When electrons in CaPtF6 in R-3 is calculated with r²SCAN+SOC (remark: The electrons are so heavy that they may hop rather than move in bands, which the calculation assumes), the maximum PF/τ at 300 K is 20 ×10¹⁰ W/(m K² s), the maximum PF/τ at 600 K is 19 ×10¹⁰ W/(m K² s) and the maximum PF/τ at 900 K is 15 ×10¹⁰ W/(m K² s).
We ran r2SCAN meta-GGA on AuGdSe$_2$ in #113 and found that its electron band mass is 0.25 mₑ.
We ran HSE06 hybrid DFT on Be$_2$Hg$_2$MgTe$_5$ in #160 (at 4 GPa) and found that its theoretical E$_{gap}$ is 1.5 eV.
We ran r²SCAN+SOC on ZrCoPdZn in F-43m and found that its Co orbital moment for magnetization along the c axis is 0.053 Bohr magnetons, its Pd orbital moment for magnetization along the c axis is 0.012 Bohr magnetons, its orbital magnetic moment of cobalt with spins along the a axis is 0.054 Bohr magnetons and its orbital magnetic moment of palladium with spins along the a axis is 0.003 Bohr magnetons.